Task: estimate the DFT-r2SCAN result for Fe4Co (I4/mmm).
Answer: volume of the conventional unit cell (10 atoms) 115.4 Å³ and volume per atom 11.54 Å³